First-principles data

Compound & Symmetry & System & Theory & Remark & Result \\
\hline
tetragonal CuGaSe2 (110) with a cubic NbC (100) overlayer & - & - & r2SCAN+rVV10 & - & minimum distance across the interface d_min 2.03 angstrom; interface dipole -1.28 eV \\
ScTaIr2Sb2 & #31 & - & DFT (r2SCAN) & - & occupation n_5s per Sb atom 1.5; band center ε_5s − E_VBM of occupied Sb states -10.45 eV; occupation n_5p per Sb atom 3.6; band center ε_5p − E_VBM of occupied Sb states -4.00 eV \\
La2NiTiO6 & P21/c & - & r2SCAN+U & - & stiffness coefficient c44 93.1 GPa; stiffness coefficient c55 88.1 GPa; stiffness coefficient c66 80.9 GPa; stiffness coefficient c15 0.2 GPa; stiffness coefficient c25 -3.7 GPa; stiffness coefficient c35 3.8 GPa \\
CsAgCl2 & #63 & F on the Cl site (F_{Cl}), crystallographic site 4c, frac. coords. [0, 0.72, 0.25] & r2SCAN+rVV10 with HSE06 band edges & - & E(+/0) - E_VBM 0.69 eV; E_CBM - E(+/0) 3.10 eV; E(0/2−) - E_VBM 3.01 eV; E_CBM - E(0/2−) 0.78 eV \\
ordered In0.75Al0.25Sb & #121 & In monovacancy (V_{In}), under growth conditions most conducive to the defect, on the 2a site at (0, 0, 0) & r2SCAN+rVV10 with HSE06 band edges & - & formation energy with the Fermi level at midgap 2.38 eV \\
Fe5AlS8 & #166 & - & DFT (r2SCAN) & - & K0 84 GPa \\
Y2FeC2 & #12 & (001) slab, 16.9-Å-thick slab & DFT-PBEsol & - & net magnetization 0.2 μB per atom \\
Na3Mn2USe6 & #12 & - & DFT (r2SCAN) & - & band center ε_4p − E_VBM of occupied Se states -2.62 eV \\
Y3Pd2Ag & #65 & - & DFT (r2SCAN) & - & spectral width of the hyperbolic regime 0.00 eV; average interband ε₂ between 800 and 2500 nm 12 \\
rhombohedral Al4C3 (0001) with a matlockite-type PbBrF (001) overlayer & - & - & r2SCAN+rVV10 & - & work of separation 0.289 J m-2; minimum distance across the interface d_min 3.10 angstrom; interface dipole 0.0146 eV \\
farringtonite (tribasic magnesium phosphate) & - & p-type transport & HSE06+SOC & The holes are so heavy that they may hop rather than move in bands, which the calculation assumes & Seebeck coefficient (1e+18 cm⁻³ doping, 300 K) 777 uV/K; Seebeck coefficient (1e+19 cm⁻³ doping, 300 K) 578 uV/K; Seebeck coefficient (1e+20 cm⁻³ doping, 300 K) 380 uV/K; Seebeck coefficient (1e+21 cm⁻³ doping, 300 K) 185 uV/K \\
Rb3CuHg2F9 & #12 & - & DFT (r2SCAN) & - & convex hull distance ΔE_hull 11 meV per atom; energy of cohesion 3.23 eV per atom; density ρ 5.90 g/cm^3; spin-orbit-corrected formation energy per atom -2.224 eV per atom \\